DFT results

## rhombohedral HoErN$_2$ (R$\bar{3}$m, #166)
r2SCAN+rVV10 results
volume of the conventional unit cell (hexagonal axes, 12 atoms): 168.7 Å³